Calculated properties

* ZrVW [Imma], -1.2% uniaxial strain parallel to [001]: r2SCAN volume 17.4 Å³ per atom